Formula  Space group  Case  Functional  DOS within ~0.2 eV of EF [states/eV per atom]
orthorhombic Hf6Fe5Ni  Immm, orthorhombic  (001)-oriented surface, 13.2 Å thick layer  PBEsol  0.807